Calculated properties

[r²SCAN and r²SCAN+rVV10] C12H6N4O2Zn [#7]: refractive index n for polarisation along θ = 41° from z, φ = 0° from x = 1.505, refractive index n for polarisation along θ = 49° from z, φ = 180° from x = 1.842, refractive index for light polarized along the b axis = 2.073
[r²SCAN] BaS2Se [#113]: no = 2.531, n (E ∥ c) = 2.466